crystal, space group, functional, N(E) within ~0.2 eV of EF [states/eV per atom]
YAg2Al2, I4/mmm, r²SCAN, 0.468